Calculated properties

r²SCAN gives In<sub>3</sub>O<sub>3</sub>(PO<sub>4</sub>) (space group R3m) a vibrational entropy S<sub>vib</sub> at T = 50 K of 30 J/(mol K), a vibrational entropy S<sub>vib</sub> at T = 100 K of 80 J/(mol K), a vibrational entropy S<sub>vib</sub> at T = 200 K of 168 J/(mol K), a vibrational entropy S<sub>vib</sub> at T = 298 K of 240 J/(mol K), a vibrational entropy S<sub>vib</sub> at T = 600 K of 397 J/(mol K) and a vibrational entropy S<sub>vib</sub> at T = 1000 K of 527 J/(mol K). PBEsol+DMFT gives Ti2Pt (space group I4/mmm) an electronic specific heat coefficient of 4.335 mJ/(mol K²). r²SCAN predicts that Na<sub>2</sub>BaSi<sub>2</sub>O<sub>6</sub> (space group P2<sub>1</sub>) has a vibrational entropy S<sub>vib</sub> at T = 50 K of 20 J/(mol K), a vibrational entropy S<sub>vib</sub> at T = 100 K of 65 J/(mol K), a vibrational entropy S<sub>vib</sub> at T = 200 K of 154 J/(mol K), a vibrational entropy S<sub>vib</sub> at T = 298 K of 227 J/(mol K), a vibrational entropy S<sub>vib</sub> at T = 600 K of 383 J/(mol K) and a vibrational entropy S<sub>vib</sub> at T = 1000 K of 514 J/(mol K). r²SCAN gives Ti2Ga3 (space group P4/m) a convex hull distance ΔE<sub>hull</sub> of 0.0 meV per atom, an E<sub>coh</sub> of 4.08 eV/atom, a D(E<sub>F</sub>) of 0.52 per eV per atom, a band-structure Sommerfeld coefficient γ<sub>band</sub> of 6.05 mJ/(mol K²) and a ρ<sub>calc</sub> of 6.54 g/cm3. PBEsol+DMFT predicts that TaMo<sub>3</sub>Ni<sub>2</sub> (space group Fmm2) has an electronic specific heat coefficient of 17.376 mJ/(mol K²). r²SCAN+rVV10 gives SiO<sub>2</sub>-Al<sub>2</sub>O<sub>3</sub>-TiO<sub>2</sub> glass (molar ratio 57.1:14.3:28.6) (remark: a learned potential made the glass) a phonon entropy S<sub>ph</sub> (T = 300 K) of 1.82 k_B per atom and a ZPVE of 94.1 meV per atom. r²SCAN predicts that Ta<sub>10</sub>Ga<sub>6</sub>B (space group P-31m) has a convex hull distance ΔE<sub>hull</sub> of 8 meV per atom, an E<sub>coh</sub> of 6.46 eV/atom, a D(E<sub>F</sub>) of 0.51 per eV per atom, a band-structure Sommerfeld coefficient γ<sub>band</sub> of 20.4 mJ/(mol K²), a ρ<sub>calc</sub> of 13.71 g/cm3 and a formation energy per atom including spin-orbit coupling of -0.425 eV/atom. r²SCAN gives FeCo<sub>5</sub> (space group P-62m) a convex hull distance ΔE<sub>hull</sub> of 131 meV per atom, an E<sub>coh</sub> of 4.66 eV/atom, a D(E<sub>F</sub>) of 1.13 per eV per atom, a band-structure Sommerfeld coefficient γ<sub>band</sub> of 15.90 mJ/(mol K²) and a ρ<sub>calc</sub> of 8.93 g/cm3. r²SCAN predicts that Sc<sub>5</sub>NiGa<sub>4</sub> (space group P4/mmm) has a convex hull distance ΔE<sub>hull</sub> of 59 meV per atom, an E<sub>coh</sub> of 4.22 eV/atom, a D(E<sub>F</sub>) of 0.43 per eV per atom, a band-structure Sommerfeld coefficient γ<sub>band</sub> of 10.1 mJ/(mol K²) and a ρ<sub>calc</sub> of 5.18 g/cm3. r²SCAN predicts that calcium-ferrite-type CaGa<sub>2</sub>O<sub>4</sub> (space group Pnma) has a C<sub>V</sub>,m at 50 K of 10.5 J/(mol K), a C<sub>V</sub>,m at 100 K of 44.8 J/(mol K), a C<sub>V</sub>,m at 200 K of 104.3 J/(mol K), a C<sub>V</sub>,m at 298 K of 134.4 J/(mol K), a C<sub>V</sub>,m at 600 K of 162.4 J/(mol K) and a C<sub>V</sub>,m at 1000 K of 170.1 J/(mol K). r²SCAN predicts that CuZnSe2 (space group Cm) has a convex hull distance ΔE<sub>hull</sub> of 48 meV per atom, an E<sub>coh</sub> of 3.08 eV/atom, a D(E<sub>F</sub>) of 0.52 per eV per atom, a band-structure Sommerfeld coefficient γ<sub>band</sub> of 4.92 mJ/(mol K²) and a ρ<sub>calc</sub> of 5.56 g/cm3. r²SCAN+rVV10 gives CsKNaSb (space group P-3m1) a C<sub>V</sub>,m at 50 K of 60.4 J/(mol K), a C<sub>V</sub>,m at 100 K of 86.0 J/(mol K), a C<sub>V</sub>,m at 200 K of 96.0 J/(mol K), a C<sub>V</sub>,m at 298 K of 98.0 J/(mol K), a C<sub>V</sub>,m at 600 K of 99.2 J/(mol K) and a C<sub>V</sub>,m at 1000 K of 99.6 J/(mol K).